| crystal | space group | functional | elastic modulus C13 [GPa] | elastic modulus C33 [GPa] | elastic modulus C44 [GPa] | maximum zone-centre phonon frequency ω_max of the modelled cell [cm-1] | largest local spin magnetic moment μ_spin [Bohr magnetons] | VRH Poisson's ratio | measured |
|---|---|---|---|---|---|---|---|---|---|
| hexagonal CrPt3 | P63/mmc, No. 194 | PBEsol | 195.3 | 369.2 | 54.10 | 205.8 | 2.405 | 0.359 | CrPt3 (Pm-3m): ordered moment 2.22 μB (for Cr, 300 K, ordered alloy) |